DFT results

monoclinic LiTl<sub>2</sub>Bi<sub>3</sub>Se<sub>6</sub> (lithium thallium bismuth selenide) (C2/m) by PET-OMat-S (machine-learned potential) => unit-cell volume 693.0 Å³, number of formula units Z 2
rhombohedral MgGeSn<sub>2</sub>O<sub>6</sub> (R3) by PBEsol+U => unit-cell volume (hexagonal axes) 367.5 Å³, number of atoms in the cell 30
FrNa2AsS4 (I-42m) by r2SCAN+D3(BJ) => unit-cell volume 454.9 Å³, number of formula units Z 2
calcium-ferrite-type Ga<sub>2</sub>CaO<sub>4</sub> by r²SCAN => unit-cell volume (Z = 4) 288.1 Å³
MnPtCo4 (Cmmm) by GGA-PBEsol => unit-cell volume 139.2 Å³, number of atoms in the cell 12
Ruddlesden–Popper TiLaKO<sub>4</sub> by GGA-PBEsol => unit-cell volume (14 atoms) 195.9 Å³, volume per atom 13.99 Å³
orthorhombic CsBaP (cesium barium phosphide) (Pbcn) by r2SCAN+rVV10 => unit-cell volume (24 atoms) 908.9 Å³, volume per atom 37.87 Å³
Li2CoO3 (Cmc21) by r2SCAN+U => unit-cell volume 255.4 Å³, number of atoms in the cell 24, volume per atom 10.64 Å³
monoclinic Na<sub>2</sub>H<sub>4</sub>TeO<sub>6</sub> (C2/c) by r2SCAN+rVV10 => unit-cell volume (52 atoms) 522.6 Å³
trigonal ScAlN<sub>2</sub> (scandium aluminum nitride) (P3m1) by r²SCAN => unit-cell volume (4 atoms) 49.60 Å³
SrAg5 (P6/mmm) by r²SCAN => unit-cell volume (Z = 1) 129.7 Å³
tetragonal Sc<sub>2</sub>InAlN<sub>4</sub> (scandium indium aluminum nitride) (P4/mmm) by HSE => unit-cell volume 87.94 Å³, number of formula units Z 1
triclinic NaLiVF<sub>6</sub> (sodium lithium vanadium fluoride) (P1) by PBE+U => unit-cell volume (27 atoms) 345.9 Å³
orthorhombic SnSeCNF (Pnma) by r2SCAN+rVV10 => unit-cell volume (Z = 4) 408.1 Å³
FePdF5 (P21/c) by r²SCAN => unit-cell volume 357.6 Å³, number of atoms in the cell 28
monoclinic SrCa<sub>7</sub>Zn<sub>8</sub>O<sub>16</sub> (strontium calcium zinc oxide) (Cm) by r2SCANh => unit-cell volume 771.2 Å³, number of atoms in the cell 64, volume per atom 12.05 Å³
Mn6CN2 (P-31m) by SOGGA => unit-cell volume (Z = 1) 83.47 Å³, volume per atom 9.274 Å³
BiZnO2F (P21/m) by r2SCAN+rVV10 => unit-cell volume (Z = 2) 143.2 Å³
hexagonal LuSc<sub>3</sub>N<sub>4</sub> (lutetium scandium nitride) (P-6m2) by SevenNet-0 (machine-learned potential) => unit-cell volume 112.6 Å³, number of atoms in the cell 8
KZn2InF6 (P4/mmm) by r²SCAN => unit-cell volume 135.9 Å³, number of formula units Z 1, volume per atom 13.59 Å³
monoclinic Au<sub>2</sub>GaTe<sub>3</sub> (gold gallium telluride) (Cc) by N12 => unit-cell volume (24 atoms) 714.5 Å³
hexagonal BiTeCl (P6<sub>3</sub>mc) by rVV10 => unit-cell volume (6 atoms) 202.2 Å³
tetragonal intermetallic MgPd<sub>3</sub>Au<sub>12</sub> (P4/mmm) by r²SCAN => unit-cell volume 271.0 Å³, number of atoms in the cell 16, volume per atom 16.94 Å³
cubic Ni (Fm-3m) by r²SCAN => unit-cell volume (4 atoms) 42.00 Å³, volume per atom 10.50 Å³